r2SCAN+U predicts that Sr6Mn3FeO14 (space group Amm2) has an E_hull of 14 meV/atom, an electronic density of states at the Fermi level N(E_F) of 0.05 per eV per atom, an unrenormalized Sommerfeld coefficient γ_0 of 2.9 mJ/(mol K²) and a mass per unit volume of 5.50 g/cm³. r²SCAN predicts that Ti2Cu2Ga (space group P4/mbm, No. 127) has an E_hull of 93 meV/atom, an E_coh per atom of 4.21 eV/atom, an electronic density of states at the Fermi level N(E_F) of 0.44 per eV per atom, an unrenormalized Sommerfeld coefficient γ_0 of 5.20 mJ/(mol K²) and a mass per unit volume of 6.72 g/cm³.